Computed values

Formula, Space group, Method, Sommerfeld coefficient γ [mJ/(mol K²)]
V3Pt5, Amm2, PBEsol+DMFT, 29.376
Cr13Sn3, Pm-3m, PBEsol+DMFT, 102.40